Simulation summary

## NbKTe2 (R-3m, rhombohedral)
PBEsol+DMFT at 600 K with a fixed double counting results
magnetic-ion share of the DMFT DOS at the gap edge where that share is smaller (0 if gapless or if a wide band sets the gap): 0.00 %

## MoTiSi (P4/nmm, tetragonal)
HISS results
theoretical Eg: 0.00 eV

## P63/mmc Be(0001) on Fm-3m CdO(100)
r2SCAN+rVV10 results
minimum atom–atom distance between film and substrate: 1.54 Å
dipole-induced potential shift at the interface: 1.73 eV

## amorphous Sb8Te82Se10
r2SCAN+rVV10 results
remark: a learned potential made the glass
density ρ: 5.709 g/cm^3
Young modulus: 19.565 GPa
average number of nearest neighbors per atom: 2.413
average bond distance: 2.825 Å
energy of formation from the elements: 0.087 eV per atom

## Mg2Li3SbS6 (C2/m, monoclinic)
hybrid DFT (HSE06) results
theoretical Eg: 1.85 eV

## Fe4Co4Sr8O23 (Imm2, orthorhombic)
r2SCAN+U results
dNN(Co–O): 1.83 Å
dNN(Fe–O): 1.89 Å
dNN(Sr–O): 2.60 Å

## Sn6Ru4Ce (I-42m, tetragonal)
DFT (r2SCAN) results
number of 5d electrons per cerium atom in filled states: 2.2
occupied Ce 5d band centre relative to EF: -2.37 eV
number of 4f electrons per cerium atom in filled states: 1.1
occupied Ce 4f band centre relative to EF: -0.50 eV
number of 4d electrons per ruthenium atom in filled states: 7.6
occupied Ru 4d band centre relative to EF: -1.97 eV

## RuTi2O (P63/mmc, hexagonal)
DFT (r2SCAN) results
formation energy per atom: -1.52 eV per atom

## Pt3Si (I4/mcm, tetragonal)
DFT (r2SCAN) results
average net Bader charge per Pt atom: -0.52 e
average net Bader charge per Si atom: 1.57 e

## CdNa2Ge2S6 (Cc, monoclinic)
hybrid DFT (HSE06) results
theoretical Eg: 3.43 eV

## Zr6N5 (C2/m)
DFT (r2SCAN) results
zirconium 4d density of states at the Fermi energy per eV per zirconium atom: 0.57
nitrogen 2p density of states at the Fermi energy per eV per nitrogen atom: 0.11

## Al2RaAs2O7 (R32, rhombohedral)
r2SCAN shifted to the HSE06 gap results
refractive index at 589 nm (E ⊥ c): 1.76
n (E ∥ c, λ = 589 nm): 1.70